Calculated properties

G₀W₀@r2SCAN gives triclinic Zr₁₂O₂₃ in P1 (gap: G0W0, wavelength: 230, thickness: 500) a calculated band gap by G0W0 to which the spectrum is moved of 2.51 eV and a calculated band gap by G0W0 of 2.51 eV.